Simulation summary

[r²SCAN shifted to the HSE06 gap] rhombohedral AgSn₂P₃O₁₂ [R-3c]: E_onset (direct absorption, α = 1/μm) = 5.47 eV, calculated absorption onset energy minus bandgap = 1.06 eV, E_onset (direct absorption, α = 10/μm) = 7.27 eV, optical absorption coefficient for vertical transitions at a wavelength of 589 nm = 0.00 per μm, ideal solar cell efficiency for a 0.5 μm thick absorber with direct absorption only = 0.0 %
[hybrid DFT (HSE06)] monoclinic rubidium lead oxide Rb₂Pb₃O₆ [C2/m]: calculated direct band gap = 2.26 eV, calculated Eg (with SOC) = 1.98 eV, calculated minimum direct band gap with spin-orbit coupling = 2.27 eV